According to PET-OMat-S (machine-learned potential), HfLi2F6 (P-31m, trigonal) has a unit cell volume (Z = 1) of 102.4 Å³ and a volume per atom of 11.38 Å³.

According to HSE06, PdPt2Y (Cmmm, orthorhombic) has a volume of the conventional unit cell of 137.0 Å³ and a number of formula units Z of 2.

At the PBEsol level, TaYO4 (P-4m2, tetragonal) shows a unit cell volume (6 atoms) of 67.40 Å³ and a volume per atom of 11.23 Å³.

At the r2SCAN level, TiPbSe3 (Pm-3m, cubic) shows a unit cell volume of 124.7 Å³ and a number of atoms in the cell of 5.

According to PBEsol, Bi (P4/nmm) has a cell volume V of 66.54 Å³ and a number of atoms in the cell of 2.

At the rev-vdW-DF2 level, Cu2AgTaTi (I4mm, tetragonal) shows a cell volume of 151.2 Å³ and a number of atoms in the cell of 10.

According to GFN1-xTB (tight binding), fcc Ti has a unit cell volume of 73.20 Å³ and a number of atoms in the cell of 4.

At the r²SCAN+rVV10 level, TiScP (Pnma, orthorhombic) shows a cell volume V of 198.6 Å³, a number of formula units Z of 4 and a volume per atom of 16.55 Å³.